DFT results

Task: estimate the PET-OMAD-S (machine-learned potential) result for tetragonal LaTiO2Te (space group P4/mmm, no. 123).
Answer: volume of the unit cell 91.63 Å³ and number of formula units Z 1